Simulation summary

r²SCAN predicts that rhombohedral CsGeCl3 (space group No. 160) has a r²SCAN energy gap without spin-orbit interaction of 2.02 eV.
rSCAN gives ScSeCl (space group F-43m) a hole effective mass m_h* harmonically averaged over directions of 0.547 m_e.
r2SCAN with spin–orbit coupling gives positive charge carriers (holes) in B6C (space group No. 166) (remark: The undoped crystal's own electrons and holes change the coefficient by 10 μV/K or more up to 10²¹ per cm³ at 300 K, up to 10²¹ at 600 K and up to 10²¹ at 900 K, and the second set's often at heavier doping and lower temperature too. Those values hang on the overlap, and on giving electrons and holes the same relaxation time. r2SCAN can close a real gap) a max. power factor/τ (T = 300 K) of 22 ×10¹⁰ W/(m K² s), a max. power factor/τ (T = 600 K) of 34 ×10¹⁰ W/(m K² s) and a max. power factor/τ (T = 900 K) of 33 ×10¹⁰ W/(m K² s).
HSE predicts that a tellurium interstitial (Te_i) in ordered Mg0.5Cd0.5Te (space group No. 26) (remark: further charges may be stable) has a (2+/+) defect level above the top of the valence band of 0.20 eV, a (2+/+) defect level below the bottom of the conduction band of 2.21 eV, a (+/0) defect level above the top of the valence band of 0.48 eV, a (+/0) defect level below the bottom of the conduction band of 1.94 eV, a (0/2-) defect level above the top of the valence band of 2.37 eV and a (0/2-) defect level below the bottom of the conduction band of 0.04 eV.
r2SCAN shifted to the HSE06 gap gives BaSb(PO4)2 (space group No. 147) a theoretical excess of the optical onset over the energy gap of 0.20 eV, a lowest photon energy with direct absorption coefficient α_dir ≥ 10 μm⁻¹ of 3.96 eV, an optical absorption coefficient for vertical transitions at a wavelength of 589 nm of 0.00 per μm and an ideal solar cell efficiency η (thickness L = 0.5 μm, direct absorption) of 2.3 %.
r²SCAN predicts that Ba2RhZn2 (space group C2/m) has a width of the photon-energy range with hyperbolic dispersion of 0.00 eV and a ⟨ε_2^inter⟩ (800–2500 nm) of 28.
r2SCAN+U gives ZnCo(HPO3)2·5H2O (space group No. 2) a C45 of 1.0 GPa, a C46 of 0.1 GPa and a C56 of 1.6 GPa.
r²SCAN predicts that GaPO4 (space group No. 82) has a C11 of 59.7 GPa, a C12 of -9.9 GPa, a C13 of 22.9 GPa, a C33 of 58.5 GPa, a C44 of 20.7 GPa and a C66 of 18.8 GPa.
r²SCAN predicts that Cu2NiSn3S8 (space group R-3m) has a B/G of 1.99, a longitudinal speed of sound of 5.34 km/s, a shear-wave speed c_s of 2.93 km/s, an average sound speed v_avg of 3.26 km/s, a Debye temp. of 360 K and a κ_ph,min of 0.86 W/mK.
r2SCAN with spin–orbit coupling gives negative charge carriers (e⁻) in ordered Ga0.25Al0.75Sb (space group No. 215) (remark: The undoped crystal's own electrons and holes change the coefficient by 10 μV/K or more up to 10¹⁸ per cm³ at 900 K, and the second set's often at heavier doping and lower temperature too. Those values hang on the gap, and on giving electrons and holes the same relaxation time. r2SCAN usually makes a gap too narrow. HSE06 gives these bands a gap of 0.90 eV) a Seebeck coefficient S at T = 300 K and doping concentration 1e+18 cm⁻³ of -238 μV/K, a Seebeck coefficient S at T = 300 K and doping concentration 1e+19 cm⁻³ of -87 μV/K and a Seebeck coefficient S at T = 300 K and doping concentration 1e+20 cm⁻³ of -39 μV/K.
r2SCAN+U predicts that the lithium aluminum chromium oxide Li4AlCrO6 (space group No. 5) has an E_above_hull of 68 meV atom⁻¹ and a ρ of 3.45 g/cm³.
r²SCAN predicts that the rubidium europium molybdenum oxide Rb5EuMo4O16 (space group No. 10) has an n-type DOS effective mass of 11 m_e, a N_C (300 K) of 8.7e+20 cm^-3, an energy separation to the next conduction band of the same spin of 3.54 eV, an absolute energy difference between the majority- and minority-spin conduction band edges of 3.61 eV, an effective mass of a hole (m*_h) of 8.0 m_e and a hole DOS effective mass of 5.6 m_e.